Calculated properties

Compound  Symmetry  Functional  Result  expt.
AlB2-type holmium diboride  -  PBE  ρ$_{calc}$ 8.67 g cm⁻³; energy above the convex hull of competing phases -29 meV atom⁻¹; N(E$_{F}$) 0.32 per eV per atom  density = 8.8 g/cm³ (AlB2 type, calculated from lattice constants)
ScHf$_{2}$Si$_{2}$  P4/mbm, #127  r2SCAN  ρ$_{calc}$ 8.36 g cm⁻³; energy above the convex hull of competing phases 54 meV atom⁻¹; crystal binding energy relative to isolated atoms 6.00 eV/atom; N(E$_{F}$) 0.64 per eV per atom  -
MnFeCo  Pnma  r2SCAN  ρ$_{calc}$ 7.58 g cm⁻³; crystal binding energy relative to isolated atoms 4.20 eV/atom; N(E$_{F}$) 0.73 per eV per atom  -
AgHgSI  Pmma, #51  r2SCAN+D4  ρ$_{calc}$ 6.65 g cm⁻³; energy above the convex hull of competing phases -8 meV atom⁻¹  AgHgSI (high-temperature orthorhombic): density = 6.7 g/cm³ (X-ray density)
La$_{2}$CI$_{2}$  P-3m1, #164  PBE  ρ$_{calc}$ 5.21 g cm⁻³; crystal binding energy relative to isolated atoms 4.69 eV/atom  -
ordered Na$_{0.5}$Li$_{0.5}$YF$_{4}$  Cmcm, #63  r2SCAN+rVV10  ρ$_{calc}$ 3.99 g cm⁻³; energy above the convex hull of competing phases 22 meV atom⁻¹; crystal binding energy relative to isolated atoms 5.60 eV/atom  -
Ge2Te  P-3m1  r2SCAN+D4  ρ$_{calc}$ 5.73 g cm⁻³; energy above the convex hull of competing phases 91 meV atom⁻¹; N(E$_{F}$) 0.10 per eV per atom  -
Co$_{6}$Fe$_{3}$Ge$_{3}$O$_{16}$  C2, #5  r2SCAN  ρ$_{calc}$ 5.74 g cm⁻³; energy above the convex hull of competing phases 9 meV atom⁻¹; crystal binding energy relative to isolated atoms 5.05 eV/atom  -